Calculated properties

Formula & Space group & Case & Functional & Volume [A^3/atom] \\
\hline
ordered Ba0.75Sr0.25Si & Pmm2 & - & r2SCAN & 30.7 \\
CrV2MoN4 & P-3m1 & P-3m1 site ordering, fraction of unlike pairs = 18% & PBEsol & 8.6 \\
SrTaO2N & Pmc21 & - & r2SCAN & 13.2 \\
V2SSeTe2 & P3m1 & - & rVV10 & 23.1 \\